With r²SCAN+U, at the ground state's structure, we obtain for CNAS (Ca3Al3NbSi2O14) an estimated depth of Ce³⁺'s 5d level below the conduction band of 0.09 eV.